Calculated properties

According to r²SCAN, monoclinic Ag₂HfO₃ (C2/m) has a unit cell volume of 360.0 Å³ and a number of atoms in the cell of 24. At the GGA-PBE level, V4O7 (R3m) shows a cell volume (hexagonal axes) of 415.1 Å³ and a number of formula units Z of 3. At the GGA-PBE level, fluorite-type AuIn₂ shows a unit cell volume (Z = 4) of 299.3 Å³. According to GGA-PBE, antifluorite dipotassium telluride has a volume of the unit cell (12 atoms) of 557.4 Å³. At the HSE level, orthorhombic AlGaN₂ (Cmmm) shows a unit-cell volume of 181.5 Å³ and a number of atoms in the cell of 16. According to r2SCANh, zircon-type thulium(III) phosphate has a unit cell volume of 273.4 Å³, a number of formula units Z of 4 and a volume per atom of 11.39 Å³. At the GFN1-xTB (tight binding) level, trigonal In₂GaAlN₄ (P3m1) shows a volume of the unit cell of 119.1 Å³, a number of atoms in the cell of 8 and a volume per atom of 14.88 Å³. According to r2SCAN+rVV10, triclinic LiClO₄·H₂O (P1) has a volume of the conventional unit cell (Z = 1) of 104.0 Å³ and a volume per atom of 11.56 Å³.